Calculated properties

Task: estimate the DFT (r2SCAN) result for Ag$_{5}$BiCa$_{6}$ (space group Immm, #71).
Answer: interband contribution to ε$_{2}$ at 0.5 eV 56, interband contribution to ε$_{2}$ at 0.75 eV 36, interband contribution to ε$_{2}$ at 1 eV 28, interband contribution to ε$_{2}$ at 1.25 eV 17, interband contribution to ε$_{2}$ at 1.5 eV 13 and interband contribution to ε$_{2}$ at 2 eV 12